Simulation summary

## CuBaF3 in Pm-3m
GGA-PBEsol results
volume of the unit cell: 73.58 Å³
number of formula units Z: 1

## MgCdSSe in #156
PET-OMAD-S (machine-learned potential) results
cell volume V: 101.3 Å³
number of atoms in the cell: 4
volume per atom: 25.33 Å³

## UFe₃B₂ in #191
GGA-PBEsol results
volume of the conventional unit cell: 61.68 Å³
number of formula units Z: 1
volume per atom: 10.28 Å³

## In3AlAs4 in P3m1
GGA-PBEsol results
unit cell volume: 214.4 Å³
number of atoms in the cell: 8
volume per atom: 26.80 Å³

## HgCd₃S₂Se₂ in #8
HSE results
volume of the unit cell: 438.1 Å³
number of formula units Z: 2

## Ge₂Ga₂O₅ in #164
DFT-LDA results
unit cell volume (Z = 1): 102.2 Å³

## In₆As₂Se₃S in #5
PET-MAD-S 1.6 (machine-learned potential) results
unit cell volume: 573.4 Å³
number of atoms in the cell: 24
volume per atom: 23.89 Å³

## Cu₂Pd₃Te₄ in #164
r2SCAN+rVV10 results
volume of the unit cell: 185.9 Å³
number of formula units Z: 1

## In₂AlPAs₂ in #44
PET-OMat-S (machine-learned potential) results
cell volume: 316.0 Å³
number of formula units Z: 2

## Zr2Ge in I4/mcm
GGA-PBEsol results
conventional cell volume (Z = 4): 233.2 Å³

## Pt3NiO8 in R-3m
r2SCAN+rVV10 results
volume of the unit cell (hexagonal axes, Z = 3): 407.7 Å³
volume per atom: 11.33 Å³

## CdTe (cadmium telluride) in #166
PBEsol+D3 results
unit cell volume (hexagonal axes): 358.6 Å³
number of formula units Z: 6
volume per atom: 29.88 Å³

## YIn7 in P4/mmm
r²SCAN results
unit cell volume (8 atoms): 204.6 Å³

## Ti2Mo in P-3m1
EAM (force field) results
cell volume V (Z = 1): 51.63 Å³

## TiRh₂Ge₂ in #139
PET-OMat-S (machine-learned potential) results
volume of the conventional unit cell (Z = 2): 162.9 Å³

## fluorite-type PtGa2 in Fm-3m
r²SCAN results
volume of the conventional unit cell: 209.0 Å³
number of atoms in the cell: 12

## zinc-blende indium phosphide
GGA-PBEsol results
unit cell volume: 202.2 Å³
number of formula units Z: 4

## Mg₄ZnS₅ in #119
r2SCAN+rVV10 results
unit cell volume (20 atoms): 437.0 Å³

## InGaNAs in #160
r²SCAN results
unit cell volume (hexagonal axes, Z = 6): 457.8 Å³

## K2Mn(SO4)2·2H2O in P-1
r2SCAN+U results
conventional cell volume: 450.3 Å³
number of atoms in the cell: 38
volume per atom: 11.85 Å³

## BaInAlGe₂ in #156
GGA-PBEsol results
volume of the unit cell: 130.1 Å³
number of atoms in the cell: 5

## NbWSi₂C₄ in #156
MS-PBEl results
unit-cell volume (Z = 1): 95.22 Å³

## KNaO in #64
HSE results
cell volume: 476.2 Å³
number of atoms in the cell: 24

## Sr₂Ga₂Al₂TeS₇ in #8
PET-MAD-S 1.6 (machine-learned potential) results
volume of the conventional unit cell: 694.0 Å³
number of atoms in the cell: 28